DFT-PBEsol gives MoZr$_{3}$C$_{2}$N$_{2}$ (P$\bar{6}$m2) a volume of the unit cell of 91.78 Å³, a number of atoms in the cell of 8 and a volume per atom of 11.47 Å³.
r2SCAN0 gives Al$_{7}$PtF$_{24}$ (P$\bar{1}$) a volume of the conventional unit cell (Z = 2) of 690.6 Å³.
DFT-PBE predicts that cubic perovskite potassium bismuthate has a volume of the conventional unit cell (Z = 1) of 78.46 Å³.
r2SCAN+SOC predicts that Ta2WSi6 (C222) has a volume of the unit cell (18 atoms) of 252.5 Å³ and a volume per atom of 14.03 Å³.
r2SCAN+rVV10 predicts that Ti$_{2}$PdS$_{6}$ (P$\bar{1}$) has a conventional cell volume of 173.9 Å³ and a number of formula units Z of 1.
DFT (r2SCAN) predicts that YIr2Ga2 (I4/mmm) has a volume of the conventional unit cell (10 atoms) of 177.1 Å³ and a volume per atom of 17.71 Å³.
hybrid DFT (HSE06) gives GdCuO2 (R-3m) a unit-cell volume (hexagonal axes) of 193.3 Å³ and a number of atoms in the cell of 12.
DFT (r2SCAN) predicts that BeSi$_{2}$B$_{2}$ (Pnma) has a cell volume V of 212.6 Å³ and a number of formula units Z of 4.
DFT (r2SCAN) gives IrTmH$_{2}$ (P4/mmm) a cell volume of 43.64 Å³ and a number of formula units Z of 1.
EAM (force field) predicts that Pd2PtCu2 (Pm) has a conventional cell volume (10 atoms) of 137.8 Å³.
r2SCAN-L gives InAlGe2 (P4/mmm) a volume of the conventional unit cell of 82.60 Å³ and a number of formula units Z of 1.
DFT (r2SCAN) predicts that Co3PtNi2Cu2Al8 (I4mm) has a unit cell volume (32 atoms) of 392.5 Å³ and a volume per atom of 12.27 Å³.
DFT (r2SCAN) predicts that PdIr$_{3}$Sr$_{2}$Sb$_{4}$ (P$\bar{4}$m2) has a conventional cell volume (Z = 1) of 224.7 Å³.
r2SCAN+rVV10 gives Zr$_{2}$NCl$_{2}$ (R$\bar{3}$m) a cell volume V (hexagonal axes) of 268.1 Å³, a number of formula units Z of 3 and a volume per atom of 17.87 Å³.
DFT (r2SCAN) gives BiMgO(PO4) (P21/c) a conventional cell volume (32 atoms) of 405.4 Å³.
hybrid DFT (HSE06) predicts that MoNb$_{6}$TaC$_{4}$ (P3m1) has a volume of the conventional unit cell of 163.9 Å³ and a number of formula units Z of 1.
RPBE gives Al$_{2}$Co (Fddd) a volume of the conventional unit cell (48 atoms) of 677.5 Å³.
r2SCAN+U+rVV10 gives V$_{2}$O$_{5}$ (vanadium pentoxide) (P2$_{1}$/m) a unit-cell volume (14 atoms) of 194.2 Å³.
DFT (r2SCAN) gives YLuO$_{3}$ (R3c) a unit cell volume (hexagonal axes) of 421.2 Å³, a number of formula units Z of 6 and a volume per atom of 14.04 Å³.
DFT-PBEsol predicts that HfBa$_{2}$O$_{4}$ (I4/mmm) has a volume of the unit cell (Z = 2) of 229.3 Å³.
DFT (r2SCAN) gives Ba$_{2}$C$_{7}$N$_{2}$ (P$\bar{3}$m1) a cell volume V of 164.9 Å³ and a number of formula units Z of 1.
optB88-vdW predicts that Cd$_{4}$S$_{2}$SeTe (Cm) has a conventional cell volume of 475.8 Å³ and a number of atoms in the cell of 16.
DFT (r2SCAN) predicts that CrMg$_{2}$N$_{3}$ (Cmc2$_{1}$) has a cell volume of 280.8 Å³ and a number of atoms in the cell of 24.
DFT (r2SCAN) gives Y2CuAuSi2 (P-6m2) a conventional cell volume of 118.6 Å³ and a number of atoms in the cell of 6.
SevenNet-l3i5 (machine-learned potential) gives Zn$_{3}$HgCdSe$_{5}$ (Imm2) a volume of the conventional unit cell of 524.3 Å³ and a number of atoms in the cell of 20.
r2SCAN+rVV10 gives PtCu$_{6}$Te$_{6}$ (P$\bar{3}$1m) a unit-cell volume (Z = 1) of 280.3 Å³.
PET-MAD-S 1.6+D3(BJ) (machine-learned potential) gives WSSe (P3m1) a volume of the conventional unit cell (12 atoms) of 231.5 Å³.
DFT (r2SCAN) predicts that Ca2AuPd (P4/mmm) has a cell volume V (Z = 1) of 90.17 Å³.
PBE+D3(BJ) gives ReNbS$_{4}$ (P$\bar{6}$m2) a cell volume V of 106.4 Å³ and a number of formula units Z of 1.
DFT (r2SCAN) gives Zn$_{2}$Cs$_{2}$AsSb (P$\bar{6}$m2) a unit cell volume of 203.1 Å³ and a number of atoms in the cell of 6.
DFT-PBE gives Ru$_{2}$GeSi (P2$_{1}$) a unit cell volume of 111.7 Å³ and a number of atoms in the cell of 8.
vdW-DF gives Bi$_{3}$Sr$_{2}$K$_{5}$ (I4/mmm) a cell volume (20 atoms) of 918.4 Å³.